Simulation summary

[r2SCAN+rVV10] tetragonal BiSbSc2Y2 in I4mm, tetragonal: unscreened plasma energy of free electrons = 2.75 eV, least unscreened plasma energy over polarisations = 2.07 eV, lowest plasmon = 14.46 eV, sunlight absorbed by an opaque piece = 58 %, daylight through a 10 nm film = 46 %, width of hyperbolic range = 0.00 eV
[r2SCAN] monoclinic Al2S2Se2Zn in C2, monoclinic (remark: signs depend on the cell's orientation): ions' part of the Pockels coefficient (r43) = 0.29 pm/V, ions' part of the Pockels coefficient (r32) = 0.13 pm/V, ions' part of the Pockels coefficient (r61) = -0.23 pm/V, ions' part of the Pockels coefficient (r12) = -0.21 pm/V, ions' part of the Pockels coefficient (r22) = 0.02 pm/V, ions' part of the Pockels coefficient (r41) = -0.08 pm/V
[r2SCAN] monoclinic Ca3Co2Ga3 in C2/m, monoclinic: mean Bader basin volume (Ca) = 14.9 Å³, mean Bader basin volume (Co) = 19.2 Å³, mean Bader basin volume (Ga) = 29.0 Å³
[r2SCAN+rVV10] hexagonal SeTe2 in P6_3mc, hexagonal: density = 6.07 g/cm³, energy above competing phases = 56 meV/atom, cohesive energy = 2.53 eV/atom